DFT results

| crystal | symmetry | system | method | remark | result |
|---|---|---|---|---|---|
| TlPaOS2 | P4/mmm, #123 | - | r2SCAN shifted to the HSE06 gap + spin-orbit coupling | - | refractive index at 589 nm (E ⊥ c) 3.40; refractive index at 589 nm for light polarized along c 2.66 |
| Ta3Os | P4/mmm | - | DFT (PBEsol) | - | volume per atom 16.6 A^3/atom |
| InAlO3 | P31c, #159 | no spin | r2SCAN+U | - | D_calc 5.96 g/cm3 |
| MgYIr4 | F-43m, #216 | - | rVV10 | - | enthalpy of formation -0.54 eV atom⁻¹ |
| Ba4Ta2O9 | P63/m | W on Ta's site | DD-RSH-CAM | - | (+/0) level relative to the valence band maximum 5.06 eV; (+/0) level's depth below the conduction band minimum 2.07 eV; (0/−) level relative to the valence band maximum 5.87 eV; (0/−) level's depth below the conduction band minimum 1.26 eV |
| Fm-3m Pb(100) on Fddd SrN6(113), fit 2 | - | - | r2SCAN+rVV10 | - | smallest cross-interface atomic separation 2.78 Å; interfacial dipole shift 0.328 eV |
| Al3 As6 B2 In1 | P1 | substitutional Zn on the B site (site 1 of 2), 1 of 8 replaced | r2SCAN+rVV10 | doubtful: it includes the strain energy of another functional's geometry | substitutional energy -1.92 eV |
| GeSi3 | P-4m2 | holes | r2SCAN + spin-orbit coupling | The undoped crystal's own electrons and holes change the coefficient by 10 μV/K or more up to 10¹⁸ per cm³ at 600 K and up to 10¹⁹ at 900 K, and the second set's often at heavier doping and lower temperature too. Those values hang on the gap, and on giving electrons and holes the same relaxation time. r2SCAN usually makes a gap too narrow. HSE06 gives these bands a gap of 0.89 eV | Seebeck coefficient at 300 K and a carrier concentration of 1e+18 cm⁻³ 459 μV/K; Seebeck coefficient at 300 K and a carrier concentration of 1e+19 cm⁻³ 271 μV/K; Seebeck coefficient at 300 K and a carrier concentration of 1e+20 cm⁻³ 122 μV/K; Seebeck coefficient at 300 K and a carrier concentration of 1e+21 cm⁻³ 32 μV/K |
| Bi6GeTe10 | R-3m | holes | HSE06 + spin-orbit coupling | - | Seebeck coefficient at 600 K and a carrier concentration of 1e+18 cm⁻³ 13 μV/K; Seebeck coefficient at 600 K and a carrier concentration of 1e+19 cm⁻³ 104 μV/K; Seebeck coefficient at 600 K and a carrier concentration of 1e+20 cm⁻³ 170 μV/K |
| BaRh2GeAs | I4mm, #107 | - | r2SCAN meta-GGA | - | G 41.6 GPa; tensile modulus 106 GPa; Poisson's coefficient ν 0.27; D_calc 7.53 g/cm3; bulk modulus 75.2 GPa; AU 0.74 |
| Cu2Pt3O8 | P-1, #2 | - | r2SCAN meta-GGA | - | energy separation to the next valence band of the same spin 0.20 eV |
| AgBe2AlTe4 | Pmn21, #31 | - | r2SCAN+rVV10 | - | incompressibility 55 GPa |
| Gd6OsO12 | R-3, #148 | - | r2SCAN meta-GGA | - | μ_0M_s 0.70 T |
| PbZrO4 | P-421m, #113 | - | r2SCAN+rVV10 | - | computed E_gap 1.69 eV |
| InGa4Al2P7 | R3m, #160 | - | DFT (PBEsol) | doubtful | CBM effective mass 0.39 mₑ |
| CaSrSTe | R3m, #160 | - | HSE06 hybrid DFT | - | computed minimum direct energy gap 3.137 eV; direction-averaged hole mass mh (harmonic mean) 0.423 mₑ; VRH shear modulus G 28.64 GPa; Young's modulus (Voigt–Reuss–Hill average) 70.72 GPa; elastic modulus C11 78.77 GPa; elastic modulus C12 24.94 GPa |